Simulation summary

## AlGa3NP3 in R3m
DFT-PBEsol results
cell volume (hexagonal axes, 24 atoms): 421.0 Å³
volume per atom: 17.54 Å³

## Ca-Ru-Zn compound CaRuZn2 in P4/mmm
DFT-PBEsol results
cell volume: 67.41 Å³
number of formula units Z: 1

## SbSc2Se in Pnma
DFT-r2SCAN results
cell volume (Z = 4): 374.2 Å³

## Ga7N2P5 in I-4m2
SG4 results
cell volume: 480.4 Å³
number of atoms in the cell: 28

## DyFe2Ge2 in I4/mmm
DFT-r2SCAN results
cell volume (Z = 2): 165.8 Å³

## tungsten carbide (W2C) in I4/mcm
DFT-HSE06 results
cell volume (12 atoms): 141.5 Å³

## lutetium molybdenum oxide (Lu2MoO6) in I-42m
DFT-r2SCAN results
cell volume (Z = 2): 244.4 Å³
volume per atom: 13.58 Å³

## thallium cerium bismuth selenide (Tl4CeBi3Se8) in R-3m
r2SCAN+rVV10 results
cell volume (hexagonal axes): 1434 Å³
number of atoms in the cell: 48

## CsCl-type RuSi
SevenNet-l3i5 (machine-learned potential) results
cell volume: 25.41 Å³
number of formula units Z: 1

## Cs2Ge3In6Te14 in P-3m1
DFT-r2SCAN results
cell volume (Z = 1): 981.5 Å³

## thallium telluride (Tl2Te3) in Cmcm
DFT-r2SCAN results
cell volume: 746.2 Å³
number of atoms in the cell: 20

## BiOBr in Pnma
HSE06+D3 results
cell volume: 251.6 Å³
number of atoms in the cell: 12

## AsMn2P in Pmc21
PET-OMat-S (machine-learned potential) results
cell volume: 104.9 Å³
number of formula units Z: 2

## hafnium titanium telluride (HfTiTe4) in C2/m
rVV10 results
cell volume: 1425 Å³
number of formula units Z: 8

## lithium lanthanum telluride (LiLaTe2) in P3m1
DFT-r2SCAN results
cell volume: 140.2 Å³
number of atoms in the cell: 4
volume per atom: 35.05 Å³

## BaPRu2Sb in I4mm
DFT-PBEsol results
cell volume: 215.7 Å³
number of atoms in the cell: 10

## AsAuSe4Tl2 in C2
r2SCAN+rVV10 results
cell volume: 456.2 Å³
number of formula units Z: 2

## Pt-Cd-Ag compound Pt6Cd3Ag in Pm
DFT-r2SCAN results
cell volume (10 atoms): 163.9 Å³
volume per atom: 16.39 Å³

## Ca-Al compound CaAl in Cmcm
DFT-r2SCAN results
cell volume: 219.2 Å³
number of atoms in the cell: 8

## CdHg2SeTe2 in P3m1
DFT-PBE results
cell volume: 206.9 Å³
number of formula units Z: 1

## AsCu2GaSe4 in I-42m
DFT-r2SCAN results
cell volume (Z = 2): 369.2 Å³

## rock-salt LaTe in Fm-3m
DFT-r2SCAN results
cell volume: 273.5 Å³
number of atoms in the cell: 8
volume per atom: 34.19 Å³

## In4S6Se2Ti in R3m
r2SCAN+rVV10 results
cell volume (hexagonal axes): 920.0 Å³
number of formula units Z: 3

## rock salt AlN
DFT-PBEsol results
cell volume (8 atoms): 66.67 Å³

## Ag2CuPS4 in Aem2
DFT-HSE06 results
cell volume (32 atoms): 649.2 Å³
volume per atom: 20.29 Å³

## IKO3 in P-421c
DFT-r2SCAN results
cell volume: 714.0 Å³
number of formula units Z: 8
volume per atom: 17.85 Å³

## Sc3Si in Pnma
MACE-MPA-0 (machine-learned potential) results
cell volume (Z = 4): 352.4 Å³
volume per atom: 22.02 Å³

## CaGeIn2Si in C2/m
DFT-PBEsol results
cell volume: 480.5 Å³
number of atoms in the cell: 20
volume per atom: 24.02 Å³

## neodymium manganese boride (Nd5Mn14B10) in Fmmm
DFT-PBE results
cell volume (116 atoms): 1448 Å³

## scheelite LuNbO4 in I41/a
DFT-PBEsol results
cell volume: 280.4 Å³
number of atoms in the cell: 24

## O2Ti-II
vdW-DF-C09 results
cell volume: 122.0 Å³
number of atoms in the cell: 12

## scandium bismuth gallium oxide (ScBi2GaO6) in R-3
DFT-PBEsol results
cell volume (hexagonal axes): 380.0 Å³
number of atoms in the cell: 30